Simulation summary

Task: estimate the HSE06 hybrid DFT result for C₇H₁₀N₆O₈ (C2/c).
Answer: calculated band gap 4.97 eV

Task: estimate the HSEsol result for W₂Ti₂S₇Se (P3m1) (+3% biaxial (0001) strain at constant perpendicular cell length).
Answer: calculated band gap 0.00 eV

Task: estimate the PBEsol+DMFT result for PdNi2Al (P4/mmm) (at 5 GPa).
Answer: calculated band gap 0.00 eV

Q: What does r2SCAN meta-GGA give for CaCuSb₂ (P4/nmm)?
A: The calculated band gap is 0.00 eV.